{"compound": "monoclinic bismuth aluminum chloride (BiAlCl6)", "space_group": "P21/c, monoclinic", "method": "r²SCAN+rVV10", "shortest Al–Cl bond length [Å]": 2.15, "shortest Bi–Cl bond length [Å]": 2.43}
{"compound": "1T-ZrSe2", "system": "Al on the Zr site (Al_Zr), under the most favorable growth conditions for the defect", "method": "r²SCAN+rVV10 with HSE06 band edges", "formation energy at the VBM for charge state 0 [eV]": 1.21, "formation energy at the VBM for charge state -1 [eV]": 1.22}
{"compound": "monoclinic Ba4La2RuSbO12", "space_group": "C2/m, monoclinic", "method": "DFT-r2SCAN", "electron DOS mass m_de [m_e]": 4.8, "CB effective density of states at 300 K [per cm³]": 2.6e+20, "gap to the next-higher conduction band in the same spin channel [eV]": 0.15, "hole eff. mass [m_e]": 4.6, "effective hole mass for density of states calculations [m_e]": 7.3, "valence band effective density of states N_v at 300 K [per cm³]": 5e+20}
{"compound": "tetragonal lanthanum palladium gallium germanide (La2Pd4GaGe3)", "space_group": "P-4m2, tetragonal", "system": "(1 1 2)-oriented surface", "method": "DFT-r2SCAN", "surface energy σ [J/m²]": 1.07}
{"compound": "triclinic Pb2GeO4", "space_group": "P1, triclinic", "system": "same cell size and shape as SnPb2O4", "method": "DSH+SOC", "calculated smallest direct gap [eV]": 3.105}
{"compound": "tetragonal lithium ruthenium aluminum silicide (LiRuAlSi)", "space_group": "P4mm, tetragonal", "method": "DFT-r2SCAN", "bulk modulus B [GPa]": 127}
{"compound": "monoclinic Ca2RuSbO6", "space_group": "P21/c, monoclinic", "system": "at 300 kelvin", "method": "DFT-r2SCAN", "κ_lat (a axis) [W/(m·K)]": 6.5, "κ_L along b [W/(m·K)]": 6.7, "lattice part of the thermal conductivity along c [W/(m·K)]": 6.1}
{"compound": "Y2PdPt3Si4", "space_group": "P-4m2", "method": "DFT-r2SCAN", "Y 4d electron count per atom (filled states)": 2.1, "centroid of the occupied Y 4d PDOS (E_F = 0) [eV]": -2.86, "Pd 4d electron count per atom (filled states)": 9.3, "centroid of the occupied Pd 4d PDOS (E_F = 0) [eV]": -4.01, "Pt 5d electron count per atom (filled states)": 8.9, "centroid of the occupied Pt 5d PDOS (E_F = 0) [eV]": -4.69}